Ti6C4Sb3 in P-6m2 / r2SCAN / total magnetic moment 0.00 μB/formula unit
Sc2PdAg in Fm-3m / r2SCAN / total magnetic moment 0.00 μB/formula unit